Simulation summary

According to r²SCAN, NbSi2 on Ge(111) has an interfacial energy σ of 1.87 J m-2. At the HSE level, C on O's site in amorphous In2O3 (mean over sites) (remark: this method missed its lab check; a learned potential made the glass) shows a -2 → -1 charge transition level above the valence band top, atoms fixed in the relaxed structure of charge state -2 of 1.51 eV and an energy separation from the vertical -2 → -1 level up to the conduction band edge of 0.61 eV. At the r²SCAN level, the strontium nickel germanide SrNiGe (Pnma, No. 62) shows an unscreened free-electron (Drude) plasma energy of 2.44 eV, an unscreened plasma energy (minimum over polarisation directions) of 1.59 eV, a lowest plasmon energy of 12.70 eV, a plasmonic quality factor −ε1/ε2 at 633 nm of 0.12, a solar absorptance αs (opaque) of 49 % and a luminous transmittance of a 10 nm thick film of 44 %. According to r2SCAN+rVV10, I4/mmm SnF4(001) on P63/mmc LaSeF(10-10) has a W_sep of 0.589 J m-2, a shortest nearest-neighbor distance across the interface of 2.58 angstrom and an interfacial dipole shift of 1.81 eV. According to r²SCAN, La3IO8 (Cmcm, No. 63) has a r2SCAN gap without SOC of 3.19 eV. According to r2SCAN+U, RbEu2Br5 (I4/mcm) has a mean Eu spin magnetic moment including the spin polarization it induces of 6.97 μ_B. At the r²SCAN level, Hf3TiFe8 (R3m) shows a D(EF) with spin-orbit interaction of 0.52 per eV per atom and a SOC-corrected cohesive energy of 5.21 eV atom⁻¹. According to r²SCAN, the vanadium gallium phosphide V6GaP (Pm-3, No. 200) (remark: metallic, and in good metals electrons carry most of the heat) has a bulk-to-shear modulus ratio of 2.19, a longitudinal sound velocity of 6.98 km s⁻¹, a transverse elastic wave velocity vt of 3.72 km s⁻¹, a Debye velocity of 4.15 km s⁻¹, a TD of 529 K and a minimum phonon thermal conductivity of 1.5 W m⁻¹ K⁻¹. According to r²SCAN, Y2Zn7Ga (P-4m2) has a reflectance dip wavelength of 390 nm and a reflectivity at the bottom of the spectral dip of 46 %. At the r²SCAN level, Sc2Rh2Zn (C2/c) shows a zinc electric field gradient (Vzz) of -7.83 ×10²¹ V/m², an asymmetry parameter of the electric field gradient at Zn of 0.07, a Zn quadrupolar coupling constant CQ (absolute value) of 23.1 MHz and a highest zero-field quadrupole resonance frequency of the Zn nuclei of 6.93 MHz. According to r²SCAN, low-temperature monoclinic bismuth phosphate (at 300 K) has a third-order anharmonic force in classically sampled thermal configurations as a percent of the harmonic force of 13, a four-phonon share of heat-carrying phonon scattering in per cent of 15 and a percentage contribution of tunneling to thermal conductivity of 29. According to HSE, MnGeO4 (I41md) has a theoretical direct band gap of 2.72 eV.